DFT results

Compound; Space group; Method; Result
Ba4Ta2O9; P63/m; r²SCAN; "shortest Ta–O distance 1.89 angstrom; shortest Ba–O distance 2.63 angstrom"
La3Ge5; Cmcm, no. 63; r²SCAN; "minimum Ge–Ge interatomic distance 2.66 angstrom; shortest La–Ge distance 3.04 angstrom"
La3Fe2Sn4; C2/m, no. 12; r²SCAN; "shortest Fe–Sn distance 2.64 angstrom; shortest La–Fe distance 3.21 angstrom; shortest La–Sn distance 3.32 angstrom"
Sc5MgP6; C2/m, no. 12; r²SCAN; "shortest Sc–P distance 2.63 angstrom; shortest Mg–P distance 2.69 angstrom"